DFT results

At the DFT-r2SCAN level, ordered Sr₀.₅Ca₀.₅Au₂ in Immm shows a reflectivity (450 nm) of 45 %, a reflectivity (550 nm) of 50 %, a reflectivity (633 nm) of 45 % and a reflectivity (650 nm) of 44 %. According to DFT-r2SCAN, Al₇Ba₂Si in P-4m2 has a reflectivity (450 nm) of 63 %, a reflectivity (550 nm) of 61 %, a reflectivity (633 nm) of 59 % and a reflectivity (650 nm) of 58 %. According to DFT-r2SCAN, CNbTa₃ in C2/m has a reflectivity (450 nm) of 52 %, a reflectivity (550 nm) of 54 %, a reflectivity (633 nm) of 57 % and a reflectivity (650 nm) of 57 %. According to DFT-r2SCAN, ZrTiSbAs in P63mc has a reflectivity (450 nm) of 47 %, a reflectivity (550 nm) of 48 %, a reflectivity (633 nm) of 48 % and a reflectivity (650 nm) of 48 %. According to DFT-r2SCAN, Mg6Rh2Ir in P-3m1 has a reflectivity (450 nm) of 46 %, a reflectivity (550 nm) of 56 %, a reflectivity (633 nm) of 61 % and a reflectivity (650 nm) of 61 %. According to DFT-r2SCAN, Mg5Ga2Bi in I4/mcm has a reflectivity (450 nm) of 64 %, a reflectivity (550 nm) of 64 %, a reflectivity (633 nm) of 61 % and a reflectivity (650 nm) of 61 %. According to DFT-r2SCAN, Au₂Cu₈Pt in Immm has a reflectivity (450 nm) of 56 %, a reflectivity (550 nm) of 62 %, a reflectivity (633 nm) of 66 % and a reflectivity (650 nm) of 67 %. According to DFT-r2SCAN, VMnRu2 in Fm-3m has a reflectivity (450 nm) of 66 %, a reflectivity (550 nm) of 64 %, a reflectivity (633 nm) of 61 % and a reflectivity (650 nm) of 60 %. According to DFT-r2SCAN, Al₂SbSc₅ in I4/mcm has a reflectivity (450 nm) of 42 %, a reflectivity (550 nm) of 47 %, a reflectivity (633 nm) of 52 % and a reflectivity (650 nm) of 53 %. According to DFT-r2SCAN, Ir₃Rh₃Ti₂ in Pm has a reflectivity (450 nm) of 67 %, a reflectivity (550 nm) of 62 %, a reflectivity (633 nm) of 61 % and a reflectivity (650 nm) of 61 %. At the DFT-r2SCAN level, Mg3Ag7Zn2 in I4/mmm shows a reflectivity (450 nm) of 70 %, a reflectivity (550 nm) of 67 %, a reflectivity (633 nm) of 78 % and a reflectivity (650 nm) of 83 %. According to DFT-r2SCAN, CuNi₂PdSc₄ in R-3m has a reflectivity (450 nm) of 33 %, a reflectivity (550 nm) of 40 %, a reflectivity (633 nm) of 42 % and a reflectivity (650 nm) of 46 %. At the DFT-r2SCAN level, Ca2LaCu6 in P6/mmm shows a reflectivity (450 nm) of 49 %, a reflectivity (550 nm) of 53 %, a reflectivity (633 nm) of 66 % and a reflectivity (650 nm) of 68 %. At the DFT-r2SCAN level, Dy5Si3B in P63/mcm shows a reflectivity (450 nm) of 44 %, a reflectivity (550 nm) of 44 %, a reflectivity (633 nm) of 46 % and a reflectivity (650 nm) of 46 %. According to DFT-r2SCAN, InPd₁₄Te in P4/mmm has a reflectivity (450 nm) of 59 %, a reflectivity (550 nm) of 61 %, a reflectivity (633 nm) of 66 % and a reflectivity (650 nm) of 66 %. According to DFT-r2SCAN, AsSc₅Se₄ in Immm has a reflectivity (450 nm) of 21 %, a reflectivity (550 nm) of 11 %, a reflectivity (633 nm) of 28 % and a reflectivity (650 nm) of 33 %.